Computed values

| Compound | Symmetry | Functional | Result | experiment |
|---|---|---|---|---|
| ZnMn₂GeO₆ | No. 146 | r2SCAN+U | energy above hull (E_hull) 43 meV/atom; mass density 5.62 g/cm³ | - |
| Rb₂UI₄Br₂ | No. 12 | r2SCAN+U | energy above hull (E_hull) 19 meV/atom; mass density 4.58 g/cm³ | - |
| PbTh(AsO4)2 | C2/m | DFT (r2SCAN) | energy above hull (E_hull) 35 meV/atom; atomization energy per atom 5.17 eV/atom; mass density 6.04 g/cm³; heat of formation with spin-orbit effects included -2.034 eV/atom | - |
| CaAg₂MgCl₆ | No. 146 | DFT (r2SCAN) | energy above hull (E_hull) 21 meV/atom; atomization energy per atom 3.44 eV/atom; mass density 3.44 g/cm³ | - |
| Ca₃C₃Se | No. 187 | DFT (r2SCAN) | energy above hull (E_hull) 95 meV/atom; atomization energy per atom 5.29 eV/atom; mass density 2.94 g/cm³ | - |
| BaLaAuSeS₂ | No. 63 | r2SCAN+rVV10 | energy above hull (E_hull) 44 meV/atom; atomization energy per atom 5.03 eV/atom; mass density 6.34 g/cm³; heat of formation with spin-orbit effects included -1.845 eV/atom | - |
| Li₂CoGeS₄ | No. 7 | DFT (r2SCAN) | energy above hull (E_hull) 0.0 meV/atom; atomization energy per atom 3.86 eV/atom; mass density 2.86 g/cm³ | Li2CoGeS4 (orthorhombic): density = 2.872 g/cm³ (calculated from X-ray cell) |
| C₂₂H₂₂N₄ | No. 2 | r2SCAN+rVV10 | energy above hull (E_hull) 187 meV/atom; atomization energy per atom 5.01 eV/atom; mass density 1.36 g/cm³ | - |
| CaHfN₂ | No. 166 | DFT (r2SCAN) | energy above hull (E_hull) 0.0 meV/atom; atomization energy per atom 6.32 eV/atom; mass density 7.88 g/cm³; heat of formation with spin-orbit effects included -1.816 eV/atom | - |
| Ba2LaSbO6 | Fm-3m | DFT (r2SCAN) | energy above hull (E_hull) 9 meV/atom; atomization energy per atom 5.61 eV/atom; mass density 6.44 g/cm³; heat of formation with spin-orbit effects included -2.850 eV/atom | - |
| Tl₂AgI₃ | No. 148 | r2SCAN+rVV10 | energy above hull (E_hull) 0.0 meV/atom; atomization energy per atom 2.63 eV/atom; mass density 7.23 g/cm³; heat of formation with spin-orbit effects included -0.528 eV/atom | - |
| C12H10N4O6 | C2/c | r2SCAN+rVV10 | energy above hull (E_hull) 538 meV/atom; atomization energy per atom 4.82 eV/atom; mass density 1.64 g/cm³ | - |
| Cs₂NaCaBr₅ | No. 36 | r2SCAN+rVV10 | energy above hull (E_hull) 47 meV/atom; atomization energy per atom 3.43 eV/atom; mass density 3.72 g/cm³ | - |
| wurtzite aluminium arsenide | - | DFT (r2SCAN) | energy above hull (E_hull) 6 meV/atom; atomization energy per atom 3.85 eV/atom; mass density 3.70 g/cm³ | AlAs (F-43m): cohesive energy = 178 kcal/mol (four-coordinate structure); AlAs (cubic, F-43m): density = 3.76 g/cm³ (300 K) |
| La₄Ti₃O₁₂ | No. 148 | DFT (r2SCAN) | energy above hull (E_hull) 9 meV/atom; atomization energy per atom 7.01 eV/atom; mass density 6.32 g/cm³ | - |
| Cs₂SnI₃Cl | No. 71 | r2SCAN+rVV10 | energy above hull (E_hull) 31 meV/atom; atomization energy per atom 2.94 eV/atom; mass density 4.09 g/cm³; heat of formation with spin-orbit effects included -1.395 eV/atom | - |